Calculated properties

Mg8Ga2Si (C2/m) | DFT-r2SCAN | Ga 4s partial density of states at the Fermi level per eV per Ga atom 0.039 | Ga 4p partial density of states at the Fermi level per eV per Ga atom 0.22 | Si 3p partial density of states at the Fermi level per eV per Si atom 0.15
InSnVF6 (P1, No. 1) | r2SCAN+U+rVV10 | C44 8.1 GPa | C55 15.7 GPa | C66 11.5 GPa | C14 1.3 GPa | C15 -0.4 GPa | C16 0.5 GPa
Sb(0001)/NaCl(110) | r2SCAN+rVV10 | film–substrate separation 2.98 Å
Sr2TeSe2 (I4/mmm, No. 139), at 3 GPa | DFT-PBEsol | mean atomic volume 27.7 Å³ per atom
C21H17AsO (P21, No. 4) | r2SCAN+rVV10 | energy above the convex hull 202 meV per atom | cohesion energy 5.19 eV/atom | density 1.51 g/cm3
Fe7Ni2 (P-3m1, No. 164) | DFT-r2SCAN | Drude plasma frequency 6.35 eV | Fermi velocity vF (rms) 5.64 ×10⁵ m/s | λ × ρ0 9.76 ×10⁻¹⁶ Ω m² | ħω_p,min 6.25 eV | plasma frequency along the direction where it is highest 6.54 eV | ρλ along the most favorable axis 8.22 ×10⁻¹⁶ Ω m²
Sc3Zn2Ga4 (C2/m, No. 12) | DFT-r2SCAN | imaginary part of the dielectric constant due to interband transitions at 3 eV 16 | imaginary part of the dielectric constant due to interband transitions at 5 eV 12
R-3m RbNdSe2(0001) on P21/m PbTi3O7(001) | r2SCAN+rVV10 with HSE06 band edges (remark: 4f levels left out) | valence band discontinuity ΔEv (positive if higher in RbNdSe2) 2.55 eV | conduction band discontinuity ΔEc (positive if higher in RbNdSe2) 1.77 eV
MoSi3C4 (Pmm2, No. 25), ordered, space group Pmm2 | DFT-PBEsol | DOS within ~0.4 eV of EF 0.322 states/eV per atom
P-3m1 Ba3MgNb2O9(01-11) on P42/mnm GeO2(100) | r2SCAN+rVV10 | interfacial work of separation 1.24 J m-2 | shortest film–substrate distance 1.87 Å | interfacial dipole shift -2.50 eV
Mg2CdSe3 (Cc, No. 9) | r2SCAN+rVV10 and r2SCAN | C46 -7.1 GPa
Zr2VAl3 (R-3m, No. 166), NSP calculation | DFT-HSE06 | computed VBM–CBM gap 0.00 eV